Simulation summary

A substitutional Mg impurity at the Al site in Ag2Al2Te3S in C2 (growth conditions giving the lowest defect formation energy) was studied in r2SCAN+rVV10 with HSE06 band edges, where its E_form (EF at midgap) equals 0.51 eV.
C6H6N4O8 in P-1 was studied in r2SCAN+rVV10 shifted to the HSE06 gap, where its lowest photon energy with direct absorption coefficient α_dir ≥ 1 μm⁻¹ equals 4.63 eV, its computed absorption edge offset above Eg equals 0.08 eV, its lowest photon energy with direct absorption coefficient α_dir ≥ 10 μm⁻¹ equals 5.05 eV, its coefficient of direct absorption for 589 nm light equals 0.00 per μm and its theoretical maximum power conversion efficiency of a 0.5 μm thick solar cell from direct absorption equals 0.0 %.
Si(110)/K2SO4(100), lattice match 3 was studied in r2SCAN+rVV10 with HSE06 band edges, where its VBO (Si relative to K2SO4) equals 2.86 eV and its CBO (Si relative to K2SO4) equals -3.61 eV.
Within DFT-r2SCAN, the (010) surface of LaPdIn4 in Cmcm (ending in half a plane of In over In) is found to have an outward displacement of the outermost In atoms relative to the slab centre of -0.23 Å.
Sr2Bi3 in Immm was studied in r2SCAN+rVV10, where its ⟨V_Bader⟩(Sr) equals 21.7 Å³ and its ⟨V_Bader⟩(Bi) equals 44.0 Å³.
A substitutional Cr impurity at the Ti site in β-Ba2TiO4 was studied in r2SCAN with HSE06 band edges (remark: Its formation energy is below zero at every Fermi level, so either the crystal takes up this defect in bulk, or a competing phase that would limit it isn't listed), where its zero-phonon line for electron capture in charge state +1 equals 2.98 eV, its reorganisation energy λ for electron capture by a centre of charge +1 equals 1.00 eV, its average phonon energy ⟨ħω⟩ for electron trapping at a defect of charge +1 equals 87 meV, its lower limit on the Huang–Rhys factor for electron capture by a center of charge +1 equals 11.5, its classical barrier for electron capture by multiphonon emission at a center of charge +1 equals 0.98 eV and its Eem (radiative e⁻ capture, initial charge +1) equals 1.98 eV.
Within DFT-HSE06, the (110) surface plane of La3AuS6 in P-1 (d_slab = 3.6 Å) is found to have a computed E_gap of 1.9 eV.
Within r2SCAN+rVV10, Ca2Ge2Sb in P4/mbm is found to have an unscreened Drude ħω_p of 3.84 eV, an unscreened plasma energy (minimum over polarisation directions) of 3.63 eV, a lowest volume plasmon energy Ep of 14.39 eV, a −Re(ε)/Im(ε) at a wavelength of 633 nm of 0.26, a solar energy absorption of an opaque layer of 43 % and a VLT (10 nm film) of 22 %.
Within r2SCAN+rVV10, Li2MgAs2 in Cmc2_1 is found to have a ΔHf of -0.6 eV atom⁻¹.
A H interstitial defect in Y2Te3 in R-3m (growth conditions giving the lowest defect formation energy) was studied in r2SCAN+rVV10 with HSE06 band edges, where its E_form (EF at midgap) equals 1.58 eV.
Within DFT-HSE06, HgS2O6F2 in P-3 is found to have a computed E_gap of 4.8 eV.
Within r2SCAN+U, Ca2TaVO6 in P-1 is found to have a Néel transition temperature of 44 K, a mean-field critical temperature of 61 K, a Weiss temperature θW of -70 K, a magnon bandwidth W of 18 meV, a maximum spin-wave velocity of 9.6 km s⁻¹ and a velocity of the slowest spin waves of 4.2 km s⁻¹.
A substitutional Ta impurity at the Zr site in HfZrO4 in Cmmm was studied in r2SCAN with HSE06 band edges (remark: further charges may be stable), where its (0/1+) thermodynamic transition level above the valence band edge equals 4.43 eV.
Within DFT-r2SCAN, Rh2MnGa in P4/mmm is found to have a Ga-site Vzz of 2.64 ×10²¹ V/m², an asymmetry parameter of the electric field gradient at Ga of 0.23, a magnitude of e²qQ/h at the Ga site of 10.9 MHz and a frequency of the uppermost Ga NQR line of 5.50 MHz.
Within r2SCAN with HSE06 band edges, an Ag vacancy in Ag3Sn2Si3P6 in I-43m (growth conditions giving the lowest defect formation energy) is found to have an E_form (EF at midgap) of -0.22 eV.
Within r2SCAN with HSE06 band edges, Al on Si's site in La2SiO5 in P21/c (remark: further charges may be stable) is found to have a (1-/0) thermodynamic transition level above the valence band edge of 0.97 eV and a (1-/0) thermodynamic transition level below the conduction band edge of 5.26 eV.
Within DFT-r2SCAN, Sc2Ni3Sn2 in R3m is found to have an elastic constant C11 of 202 GPa, an elastic constant C12 of 92.7 GPa, an elastic constant C13 of 72.5 GPa, an elastic constant C33 of 207 GPa, an elastic constant C44 of 60.0 GPa and an elastic constant C14 of -11.9 GPa.
Within r2SCAN with HSE06 band edges, interstitial S in 15R-ZnS in R3m is found to have a number of singly occupied orbitals in the +1 charge state of 1, a number of singly occupied orbitals in the 0 charge state of 0.00 and a number of singly occupied orbitals in the -2 charge state of 0.00.
Within DFT-PBEsol, In5AlP2As4 in P4mm (uniaxial strain ε = -1% along [110]) is found to have a cell volume per atom of 21 A^3/atom.
Na2PtF6 in P321 (T/K = 300) was studied in DFT-r2SCAN, where its cubic anharmonic force as a percentage of the harmonic force at classical thermal displacements equals 19, its four-phonon scattering as a percentage of all scattering of heat-carrying phonons equals 30 and its percent of lattice heat conduction due to interband phonon tunneling equals 38.
A substitutional Be impurity at the B site in Ba2MgB6O12 in R-3 was studied in r2SCAN with HSE06 band edges (remark: further charges may be stable), where its zero-phonon line for electron capture in charge state 0 equals 5.49 eV, its reorganisation energy λ for electron capture by a centre of charge 0 equals 1.15 eV, its average phonon energy ⟨ħω⟩ for electron trapping at a defect of charge 0 equals 80 meV, its lower limit on the Huang–Rhys factor for electron capture by a center of charge 0 equals 14.3, its classical barrier for electron capture by multiphonon emission at a center of charge 0 equals 4.11 eV and its Eem (radiative e⁻ capture, initial charge 0) equals 4.34 eV.
Within HSE06+BSE, CsBr in P6_3/mmc is found to have an EB of the lowest-lying direct exciton of 0.902 eV, a first bright exciton energy EX of 4.492 eV and an index of refraction n at a wavelength of 589 nm accounting for electron-hole attraction of 1.793. Measurements on CsBr (cubic, Pm-3m) find a refractive index of 1.663 (single crystal, at 10000 nm, 298 K).
Within r2SCAN+SOC, Cs2PbBr6 in Fm-3m is found to have a bandgap (r2SCAN, SOC included) of 0.45 eV.
Nb12GaSn3 in Pmmm was studied in DFT-r2SCAN (remark: metallic, and in good metals electrons carry most of the heat), where its K/G equals 4.58, its longitudinal sound velocity equals 5.03 km s⁻¹, its speed of sound (transverse waves) equals 2.07 km s⁻¹, its average speed of sound equals 2.34 km s⁻¹, its Debye temperature θD equals 264 K and its κ_min equals 0.73 W/mK.
Within DFT-PBEsol, Sn7Ge3PbSi in P3m1 (at 1.5 GPa) is found to have a lowest optical phonon frequency at Γ (imaginary shown as negative) of 22.87 cm⁻¹.
C54-TiSi2 was studied in phonons alone in r2SCAN, at 300 K, where its electronic mean free path ℓ at T = 300 K calculated with r²SCAN equals 12.2 nm.
Within DFT-r2SCAN, Ba2(Se2O5)(SeO3) in P-1 is found to have a conduction-band effective mass of 3.70 m0.
Within DFT-r2SCAN, BaSrRhGe in R3m is found to have a computed E_gap of 0.0 eV.
Within DFT-r2SCAN, Zn2SiS4 in I-42m is found to have an elastic constant C11 of 76.5 GPa, an elastic constant C12 of 27.3 GPa, an elastic constant C13 of 44.4 GPa, an elastic constant C33 of 76.1 GPa, an elastic constant C44 of 44.8 GPa and an elastic constant C66 of 32.7 GPa.
Within DFT-r2SCAN, the (01-15) surface of Ti3Fe5Ge2 in R-3m (no spin) (remark: may be polar) is found to have a γ_surf of 3.3 J/m^2.
Nb3SeBr6Cl in P3m1 was studied in r2SCAN+rVV10 shifted to the HSE06 gap, where its n(0) equals 2.65, its high-frequency relative permittivity equals 7.01, its refractive index at 589 nm equals 2.65, its long-wavelength refractive-index anisotropy equals 0.331, its birefringence Δn at 589 nm equals 0.546 and its lowest photon energy with direct absorption coefficient α_dir ≥ 1 μm⁻¹ equals 1.56 eV.
C16H18O6 in P-1 was studied in r2SCAN+rVV10 shifted to the HSE06 gap, where its computed absorption edge offset above Eg equals 0.20 eV, its lowest photon energy with direct absorption coefficient α_dir ≥ 10 μm⁻¹ equals 3.27 eV and its coefficient of direct absorption for 589 nm light equals 0.00 per μm.